Na3AsS3 [P213]
functional: DFT (r2SCAN)
remark: without LO-TO splitting
highest zone-center phonon frequency: 374 cm⁻¹

PtBi2Se [R-3m]
functional: r²SCAN+rVV10
shear modulus: 22.6 GPa
Young's modulus: 62.3 GPa
Poisson ratio: 0.38
density: 11.5 g/cm³
hydrostatic bulk modulus: 83.1 GPa
universal anisotropy index: 3.3

ScPd2Cu [P4/mmm], Zn(Pd), substituted fraction x = 1/16
functional: hybrid DFT (HSE06)
density of states within about 0.4 eV of the Fermi level: 0.361 states/eV per atom

CrTa2Se6 [C2/m]
functional: r²SCAN+rVV10
elastic constant (C11): 42.3 GPa
elastic constant (C12): 17.4 GPa
elastic constant (C13): 36.0 GPa
elastic constant (C22): 129 GPa
elastic constant (C23): 18.5 GPa
elastic constant (C33): 61.8 GPa

Pa-3 MgTe2 (100) deposited on Fm-3m BaSe (100)
functional: r²SCAN+rVV10 with HSE06 band edges
valence offset (film less substrate): -0.0158 eV
conduction offset (film less substrate): -0.941 eV

Y2RhGeSi [C2/m]
functional: DFT (r2SCAN)
net magnetic moment: 0.1 μB per atom

Na3AgGe [Cmcm]
functional: DFT (r2SCAN)
absorption of a small sphere in water (400 to 700 nm): 15 μm²/μm³
absorption of a small sphere in water (700 to 1350 nm): 2.8 μm²/μm³

Sr6ScAl(BO3)6 [R-3]
functional: r²SCAN with spin–orbit coupling
valence spin splitting: 0.00 meV
valence spin splitting coefficient α: 0.00 eV Å
conduction spin splitting: 0.00 meV
conduction spin splitting coefficient α: 0.00 eV Å

Co2AlGe2 [P-3m1], (0001) surface
functional: the study of adsorption in HSE06+D4 (starting from r²SCAN's structures)
adsorption energy of H by HSE06+D4: -0.21 eV
adsorption energy of CO by HSE06+D4: -1.29 eV
adsorption energy of H less that of CO by HSE06+D4: 1.08 eV

α-YSF
functional: DFT (r2SCAN)
field gradient Vzz (Y): 2.26 ×10²¹ V/m²
field gradient's asymmetry (Y): 0.00
field gradient Vzz (S): -2.75 ×10²¹ V/m²
field gradient's asymmetry (S): 0.00
quadrupole coupling size (S): 4.61 MHz
highest NQR line (S): 2.31 MHz

Ge3PbC4 [P-6m2]
functional: rev-vdW-DF2
lowest optical phonon at the zone centre (negative if imaginary): -287.0 cm⁻¹

ScNb2O6 [P2_1]
functional: PET-OMat-S (machine-learned potential)
volume: 12 Å³ per atom

ordered In0.25Al0.75As0.5Sb0.25P0.25 [Pm]
functional: hybrid DFT (HSE06)
lowest optical phonon at the zone centre (negative if imaginary): 49.43 cm⁻¹

YCu3O2(SeO3)2Cl [Pmmn]
functional: DFT (r2SCAN)
rms displacement at 298 K (O, a): 0.111 Å
rms displacement at 298 K (O, b): 0.106 Å
rms displacement at 298 K (O, c): 0.095 Å

ZnAl2GeN4 [I-42m]
functional: DFT (r2SCAN)
mean electron effective mass: 0.28 electron masses

ordered Ba2Zn0.5Cd0.5 [Cmmm]
functional: AM05
density of states within about 0.4 eV of the Fermi level: 1.040 states/eV per atom